Calculated properties

According to vdW-DF3-opt1, Y2ScInN4 (P4/mmm) has a unit cell volume of 106.4 Å³ and a number of formula units Z of 1. According to SevenNet-l3i5 (machine-learned potential), PbMg2ZnSe4 (Pm) has a unit cell volume (8 atoms) of 231.7 Å³. At the DFT (PBEsol) level, V4GaGeC2 (P-6m2) shows a unit cell volume (Z = 1) of 92.43 Å³ and a volume per atom of 11.55 Å³. According to r2SCAN meta-GGA, CdBe2Se3 (Fdd2) has a unit cell volume of 1969 Å³ and a number of formula units Z of 16. At the r²SCAN+D4 level, C3S2Cl4 (Cmme) shows a unit cell volume (Z = 4) of 773.3 Å³ and a volume per atom of 21.48 Å³. At the PET-OMat-S (machine-learned potential) level, RuPtNiAl3 (P4mm) shows a unit cell volume of 80.55 Å³ and a number of formula units Z of 1. According to DFT (PBEsol), dihafnium silicide (I4/mcm) has a unit cell volume (Z = 4) of 218.0 Å³ and a volume per atom of 18.17 Å³. At the rVV10 level, CdI2-type MgI2 (P-3m1) shows a unit cell volume of 103.8 Å³ and a number of formula units Z of 1.